Formula, Symmetry, Functional, Result
technetium osmium carbide Tc2OsC, "P-3m1, no. 164", r2SCAN, unit cell volume 95.60 Å³; number of atoms in the cell 8
Ge3TaSb23Se43, R3, r2SCAN+rVV10, "unit cell volume (hexagonal axes, 210 atoms) 7054 Å³"
Hf4ZnGaN2, P-6m2, PET-OMat-S (machine-learned potential), unit cell volume (Z = 1) 125.4 Å³
Y-Zn-Al compound Y2Zn7Al, "P-4m2, no. 115", r2SCAN, unit cell volume 178.1 Å³; number of atoms in the cell 10
In2BAlN4, "Cm, no. 8", PBE, unit cell volume (Z = 2) 190.9 Å³
copper zirconium telluride CuZr2Te4, "Fd-3m, no. 227", r2SCAN, unit cell volume (56 atoms) 1606 Å³
B4NP2Sb, P3m1, r2SCAN, unit cell volume 94.93 Å³; number of formula units Z 1; volume per atom 11.87 Å³
lead manganese sulfide PbMnS3, "P63mc, no. 186", MACE-MPA-0 (machine-learned potential), unit cell volume 204.3 Å³; number of formula units Z 2
C5H7N3O4, "P-1, no. 2", r2SCAN+rVV10, unit cell volume (38 atoms) 351.5 Å³
sodium uranium oxide Na2UO4, "Pbca, no. 61", r2SCAN, unit cell volume (Z = 4) 401.8 Å³
RuO2, Pa-3, SevenNet-0 (machine-learned potential), unit cell volume (Z = 4) 117.5 Å³
double perovskite Sr2AlTaO6, Fm-3m, SG4, unit cell volume (Z = 4) 470.4 Å³; volume per atom 11.76 Å³
BaCdOSe, P63mc, r2SCAN, unit cell volume (8 atoms) 203.7 Å³
strontium silver antimonide SrAgSb, "P-6m2, no. 187", r2SCAN, unit cell volume (3 atoms) 87.78 Å³
Ge4SnO5, "I4, no. 79", PBEsol, unit cell volume 284.7 Å³; number of formula units Z 2
Mg3BN3, "P4/mmm, no. 123", WC, unit cell volume 76.32 Å³; number of formula units Z 1
CdGeSb2Te4I2, "P-3m1, no. 164", r2SCAN, unit cell volume (Z = 1) 342.8 Å³; volume per atom 34.28 Å³
bismuth aluminum oxide BiAl3O6, "R3, no. 146", PBEsol, "unit cell volume (hexagonal axes, Z = 3) 302.1 Å³"
lithium niobium oxide Li5NbO5, "C2/m, no. 12", HSE06, unit cell volume 430.8 Å³; number of atoms in the cell 44; volume per atom 9.790 Å³
magnesium beryllium oxide MgBeO2, "P3m1, no. 156", SevenNet-0 (machine-learned potential), unit cell volume 38.15 Å³; number of formula units Z 1
Ge5Si, P-62m, PBE, unit cell volume (12 atoms) 279.1 Å³
indium aluminum antimonide InAlSb2, "P3m1, no. 156", PET-OMAD-S (machine-learned potential), unit cell volume 381.1 Å³; number of formula units Z 3; volume per atom 31.76 Å³
Cs2TlFeF6, Fm-3m, r2SCAN, unit cell volume 783.2 Å³; number of atoms in the cell 40
magnesium zinc telluride MgZnTe2, "Pmn21, no. 31", PBEsol, unit cell volume 244.2 Å³; number of formula units Z 2; volume per atom 30.52 Å³